{"compound": "SrCa2O3", "space_group": "P-3m1", "system": "Li on Sr's site, in the growth that favours it most", "method": "r2SCAN with HSE06 band edges", "remark": "further charges may be stable", "energy of defect formation with the Fermi level at the gap centre [eV]": -0.23}
{"compound": "La2Al2Ge", "space_group": "Cmcm, orthorhombic", "method": "DFT (r2SCAN)", "mean La Bader volume [Å³]": 25.6, "mean Al Bader volume [Å³]": 22.2, "mean Ge Bader volume [Å³]": 33.9}
{"compound": "Au2SeBr3", "space_group": "P-1", "method": "r2SCAN+rVV10", "B/G": 2.23, "vl [km s⁻¹]": 2.16, "shear-wave speed cs [km s⁻¹]": 1.14, "average speed of sound [km s⁻¹]": 1.28, "Debye temp. [K]": 125, "κ_min [W/m-K]": 0.27}
{"compound": "AgGaS2(101) (I-42d)/PbTiO3(110) (Pm-3m)", "method": "r2SCAN+rVV10", "work of separation W_sep [J m-2]": 0.851, "minimum atom–atom distance between film and substrate [Å]": 1.83, "interfacial dipole energy [eV]": 0.293}
{"compound": "RbCdSbBr6", "space_group": "P312", "method": "r2SCAN+rVV10", "mean Rb Bader volume [Å³]": 29.7, "mean Cd Bader volume [Å³]": 17.1, "mean Sb Bader volume [Å³]": 20.6, "mean Br Bader volume [Å³]": 41.4}
{"compound": "NbPtCu4", "space_group": "F-43m, cubic", "system": "neutral vacant copper site (VCu), 24-atom supercell", "method": "rev-vdW-DF2", "remark": "doubtful: the average over energy may be far from the value at the Fermi level itself, and can even change the other way", "electronic DOS in a window of about ±0.4 eV centered on the Fermi energy [states/eV per atom]": 0.473}
{"compound": "Ti2NbV", "space_group": "Imm2, orthorhombic", "method": "DFT (r2SCAN)", "ρ_calc [g/cm3]": 5.89, "E_hull (compound itself excluded from the hull) [meV per atom]": 52, "atomization energy per atom [eV/atom]": 5.09, "total DOS at the Fermi energy [per eV per atom]": 1.17}
{"compound": "CaNpZrO6", "space_group": "P-31c, trigonal", "method": "r2SCAN+U", "principal EFG component Vzz at the Ca site [×10²¹ V/m²]": 0.64, "EFG asymmetry parameter η at the Ca site": 0.00, "size of the Ca NMR quadrupolar coupling CQ [MHz]": 0.635, "highest NQR transition frequency for Ca [MHz]": 0.136, "principal EFG component Vzz at the Zr site [×10²¹ V/m²]": 7.76, "EFG asymmetry parameter η at the Zr site": 0.00}
{"compound": "CsPbBr3", "space_group": "P4/mbm, tetragonal", "method": "r2SCAN+rVV10", "shortest Pb–Br bond length [Å]": 2.97, "shortest Cs–Br bond length [Å]": 3.67}
{"compound": "ordered HgS0.6Se0.4 (100) surface", "space_group": "C2, monoclinic", "system": "slab thickness = 4.7 Å", "method": "hybrid DFT (HSE06)", "E_vac − E_VBM [eV]": 6.4}
{"compound": "CuSiP2", "space_group": "I-42d, tetragonal", "method": "DFT (PBEsol)", "volume [Å³ per atom]": 18}
{"compound": "FrFe2Cl8", "space_group": "C2/m, monoclinic", "method": "DFT (r2SCAN)", "T_MFA [K]": 194, "Curie–Weiss temperature [K]": 147, "energy width of the spin-wave spectrum [meV]": 42, "maximum magnon velocity [km s⁻¹]": 7.4}